DFT results

DFT-r2SCAN predicts that Pt5Ge [C2/m] has an E_f of -0.20 eV atom⁻¹.